Calculations on orthorhombic PtF<sub>2</sub>Br<sub>2</sub> (Cmmm) with r2SCAN+D3(BJ) yield a formation energy of -1.0 eV per atom. Calculations on electrons in the conduction band of tetragonal AlAsO<sub>4</sub> (aluminum arsenate) (I-4) with HSE06+SOC yield a Seebeck coefficient at 300 K (doping 1e+18 per cm³) of -413 μV/K, a Seebeck coefficient at 300 K (doping 1e+19 per cm³) of -222 μV/K and a Seebeck coefficient at 300 K (doping 1e+20 per cm³) of -73 μV/K. With r2SCAN+rVV10, we obtain for orthorhombic Cs<sub>5</sub>SbSe<sub>4</sub>Cl<sub>2</sub> (Amm2) a nearest neighbours (Sb–Se) of 2.47 Å and a nearest neighbours (Cs–Cl) of 3.46 Å. Calculations on hexagonal CeZn<sub>5</sub> (P6/mmm) with r²SCAN yield a density of 7.41 g/cm³. Calculations on the LaYO<sub>3</sub>(100)/Rh<sub>2</sub>S<sub>3</sub>(001) interface with r2SCAN+rVV10 with HSE06 band edges yield a valence offset (film less substrate) of -2.33 eV and a conduction offset (film less substrate) of 2.88 eV. With HSEsol, of the electrons alone, at long wavelengths, we obtain for triclinic CrNbO<sub>4</sub> (chromium niobate) (P-1) a refractive index of 2.342 and a birefringence of 0.143. Calculations on cubic MgNi (Pm-3m) with r²SCAN yield a net magnetic moment of 0.1 μB per atom. With dielectric-dependent PBE0, we obtain for the amorphous Sn<sub>0.5</sub>Ti<sub>0.5</sub>O<sub>1.45</sub>N<sub>0.36</sub>/GaN interface (remark: a learned potential made the glass) a computed insulator gap of 3.262 eV. Calculations on tetragonal Ca<sub>2</sub>InGe<sub>2</sub> (P4/mbm) with r²SCAN yield a shear modulus of 37.1 GPa, a Young's modulus of 89.9 GPa, a Poisson ratio of 0.21, a density of 4.71 g/cm³, a hydrostatic bulk modulus of 51.7 GPa and a universal anisotropy index of 0.38. With r²SCAN, we obtain for tetragonal La<sub>2</sub>EuS<sub>4</sub> (I-42d) a magnetisation of 0.49 T. Calculations on triclinic C<sub>16</sub>H<sub>20</sub>Gd<sub>2</sub>O<sub>20</sub>S<sub>2</sub> (P-1) with r2SCAN+rVV10 yield a shear modulus of 12.9 GPa, a Young's modulus of 33.8 GPa, a Poisson ratio of 0.31, a density of 2.56 g/cm³, a hydrostatic bulk modulus of 27.9 GPa and a universal anisotropy index of 1.6. With r2SCAN+rVV10, we obtain for CaIrBr6 (C2/m) a computed least direct gap of 0.13 eV.